Simulation summary

crystal	space group	case	theory	result	measured
ZrSi2	Cmcm	-	r²SCAN	energy above hull 0.0 meV/atom; cohesive energy 5.67 eV/atom; states at Fermi level 0.21 per eV per atom; unenhanced Sommerfeld coefficient 1.50 mJ/(mol K²); density 4.87 g/cm³	density 4.88 g/cm³ (orthorhombic, theoretical density)
Li5Ni	P-62m	in the unit cell of Li5Pd	PBEsol+DMFT	electronic heat capacity coefficient γ 6.606 mJ/(mol K²)	-
CaTaN2	R-3m	-	r2SCAN, quasi-harmonic to first order, at constant pressure, with the electrons' part, if any	heat capacity at constant pressure at 300 K by r2SCAN 81.6 J/(mol K)	-
Ba2YO4	I4/mmm	-	r²SCAN	energy above hull 117 meV/atom; cohesive energy 5.71 eV/atom; states at Fermi level 0.56 per eV per atom; unenhanced Sommerfeld coefficient 9.17 mJ/(mol K²); density 5.52 g/cm³	-
Rh13Pt3	Amm2	-	r²SCAN	energy above hull 3 meV/atom; cohesive energy 5.50 eV/atom; states at Fermi level 1.32 per eV per atom; unenhanced Sommerfeld coefficient 49.8 mJ/(mol K²); density 14.25 g/cm³; formation energy with spin-orbit coupling -0.018 eV/atom	-
PdPtSe4	C2/m	-	r2SCAN+rVV10	energy above hull 3 meV/atom; cohesive energy 3.94 eV/atom; states at Fermi level 0.31 per eV per atom; unenhanced Sommerfeld coefficient 4.44 mJ/(mol K²); density 8.40 g/cm³; formation energy with spin-orbit coupling -0.376 eV/atom	-
CuV4Se8	F-43m	-	r²SCAN	energy above hull 9 meV/atom; cohesive energy 4.12 eV/atom; states at Fermi level 0.57 per eV per atom; unenhanced Sommerfeld coefficient 17.4 mJ/(mol K²); density 5.66 g/cm³	-
La8CN3	C2/m	-	r2SCAN+rVV10	energy above hull 17 meV/atom; cohesive energy 5.51 eV/atom; states at Fermi level 0.49 per eV per atom; unenhanced Sommerfeld coefficient 13.9 mJ/(mol K²); density 6.12 g/cm³	-
Ag5Au	P4/mmm	-	r²SCAN	energy above hull 15 meV/atom; cohesive energy 2.99 eV/atom; states at Fermi level 0.26 per eV per atom; unenhanced Sommerfeld coefficient 3.66 mJ/(mol K²); density 11.76 g/cm³; formation energy with spin-orbit coupling -0.027 eV/atom	-
TiAu4In	Pmmm	-	r²SCAN	energy above hull 60 meV/atom; cohesive energy 3.74 eV/atom; states at Fermi level 0.45 per eV per atom; unenhanced Sommerfeld coefficient 6.36 mJ/(mol K²); density 14.69 g/cm³; formation energy with spin-orbit coupling -0.298 eV/atom	-
Heusler alloy Ru2TiGe	-	-	r²SCAN	vibrational entropy (50 K) 4.4 J/(mol K); vibrational entropy (100 K) 25.6 J/(mol K); vibrational entropy (200 K) 72.8 J/(mol K); vibrational entropy (298 K) 107.6 J/(mol K); vibrational entropy (600 K) 174.0 J/(mol K); vibrational entropy (1000 K) 224.4 J/(mol K)	-
TaWMo2N4	P-3m1	-	PBEsol+DMFT	electronic heat capacity coefficient γ 7.096 mJ/(mol K²)	-
SmS2	C2/m	-	r2SCAN, harmonic	ratio of the lowest phonon gap's upper edge to its lower (1 if there is no gap) by r2SCAN 1.04; zero-point energy by r2SCAN 36.7 meV per atom; vibrational entropy at 298 K by r2SCAN 92.7 J/(mol K)	-
KSi2N3	Cmc21	-	r²SCAN	isochoric heat capacity (50 K) 4.8 J/(mol K); isochoric heat capacity (100 K) 25.2 J/(mol K); isochoric heat capacity (200 K) 65.4 J/(mol K); isochoric heat capacity (298 K) 92.4 J/(mol K); isochoric heat capacity (600 K) 129.0 J/(mol K); isochoric heat capacity (1000 K) 141.0 J/(mol K)	-
RhCu2	P-3m1	-	r²SCAN	energy above hull 34 meV/atom; cohesive energy 4.38 eV/atom; states at Fermi level 0.54 per eV per atom; unenhanced Sommerfeld coefficient 3.84 mJ/(mol K²); density 10.25 g/cm³	-
rhombohedral perovskite LaAlO3	-	-	r²SCAN	isochoric heat capacity (50 K) 12.5 J/(mol K); isochoric heat capacity (100 K) 35.0 J/(mol K); isochoric heat capacity (200 K) 72.0 J/(mol K); isochoric heat capacity (298 K) 93.5 J/(mol K); isochoric heat capacity (600 K) 115.0 J/(mol K); isochoric heat capacity (1000 K) 121.0 J/(mol K)	heat capacity 185.29 J/(mol K) for La2Al2O6 (298 K)